DFT results

formula  space group  method  total magnetic moment [μB/formula unit]
Fe3Co  P4/mmm  LDA (VWN)  9.14